AuCu3-type YPd3, B in an interstitial position (B_{i}) by r2SCAN => binding energy of one added B atom 1.47 eV, volume that one added B atom takes up 6.2 Å³, change of the cell's net moment with one B atom added 0.00 μB